F6 Sr1 V1 (R-3m) was studied in r2SCANh, where its total magnetic moment per atom equals 0.12 μB/atom.
Within rigid-ion Morse (force field), Mn1 O3 Zn2 (P-3m1) is found to have an atomic volume of 9.6 Å³ per atom.
Within r2SCAN+rVV10 and HSE06, Ni(C2H8N2)(C2O4) (C2/m) is found to have an electronic part of the relative permittivity (εel) of 2.67, an ionic dielectric constant of 1.04, a refractive index of 1.63, a linear birefringence of 0.182, a below-gap reflectance of 0.058 and a clamped-ion polarisability of 13.4 Å³ per formula unit.
Within r²SCAN, Ga1 Hf4 Ni1(100) surface (P4/mcc) is found to have a γ_surf of 2.05 J/m^2.
F5 K1 Li1 Y1 (P2_1/c) was studied in r2SCAN+SOC, where its SOC-induced valence-band spin splitting equals 0.00 meV, its valence-band linear Rashba/Dresselhaus spin-splitting coefficient equals 0.00 eV Å, its conduction-band spin splitting Δc equals 0.00 meV and its CB spin-splitting coefficient α equals 0.00 eV Å.
Within r2SCAN+rVV10, a film of AuSn4(001) [Ccce] on Hf3Si2(100) [P4/mbm] is found to have an ideal work of separation (W_sep) of 2.65 J/m^2, a shortest film–substrate distance of 2.49 Å and a junction contact potential of 0.90 eV.
Within PET-OMat-S (machine-learned potential), Fe1 Ni9 Ti2 (P4/mmm) is found to have a G_Hill of 93.21 GPa, an isotropic Young's modulus in the Voigt–Reuss–Hill (VRH) scheme of 240.1 GPa, a stiffness matrix element C11 of 271.5 GPa, a stiffness matrix element C12 of 148.4 GPa, a stiffness matrix element C13 of 148.3 GPa and a stiffness matrix element C33 of 264.2 GPa.
Co3 P2 Sr1 (C2/m) was studied in r²SCAN, where its average Bader charge of Sr equals 1.36 e, its average Bader charge of Co equals 0.09 e and its average Bader charge of P equals -0.82 e.
Within SevenNet-l3i5+D3(BJ) (machine-learned potential), Ge1 O4 Pt1 (I4_1md) is found to have an atomic volume of 10.5 Å³ per atom.
Within r2SCAN+rVV10, Pd2 S1 (Fmm2) is found to have a density of 8.14 g/cm3, an E_hull (compound itself excluded from the hull) of 54 meV/atom, a cohesion energy of 4.28 eV per atom and a N(EF) of 0.63 per eV per atom.
Molybdenum on the nitrogen site (Mo_N) in Mg3 Mo1 N4 (Pmn2_1) (Wyckoff position 2a (0, 0.83, 0.14)) was studied in HSE (remark: further charges may be stable), where its charge-state transition level (2+/1+) referenced to the VBM equals 2.71 eV, its charge-state transition level (2+/1+) under the CBM equals 1.54 eV, its charge-state transition level (1+/0) referenced to the VBM equals 2.92 eV, its charge-state transition level (1+/0) under the CBM equals 1.34 eV, its charge-state transition level (0/1−) referenced to the VBM equals 3.56 eV and its charge-state transition level (0/1−) under the CBM equals 0.70 eV.
Within r²SCAN, Nb3 O14 P1 Sr4 (P1) is found to have an electron density-of-states effective mass of 5.1 mₑ, a conduction band effective density of states Nc at 300 K of 2.9e+20 cm^-3, a gap to the next-higher conduction band of 0.33 eV, a mh* of 2.6 mₑ, a density of states effective mass of holes of 6.5 mₑ and a valence band effective density of states Nv at 300 K of 4.1e+20 cm^-3.
KHgBC3N3Cl (P21/c) was studied in r²SCAN, where its 2p-projected electron count per C site in the occupied bands equals 2.5, its carbon 2p band centre (filled states only, valence band top at zero) equals -3.68 eV, its 2p-projected electron count per N site in the occupied bands equals 3.6, its nitrogen 2p band centre (filled states only, valence band top at zero) equals -2.61 eV, its 3p-projected electron count per Cl site in the occupied bands equals 5.6 and its chlorine 3p band centre (filled states only, valence band top at zero) equals -1.00 eV.
Ag1 Cu2 P1 S4(120) surface (Pmn2_1) (CuS-terminated, with Ag, S and 2 S beneath, from the bulk band edges) was studied in HSE, where its surface electron affinity (EA) equals 3.36 eV.
K1 O1 Tl1 (C2/m) (uniaxially strained by -1.2% along [010]) was studied in mBJ, where its electron band mass equals 0.49 mₑ.
PdSi on SiGe(001) was studied in r2SCAN with HSE06 band edges, where its electron barrier height equals 0.778 eV and its hole barrier height equals 0.256 eV.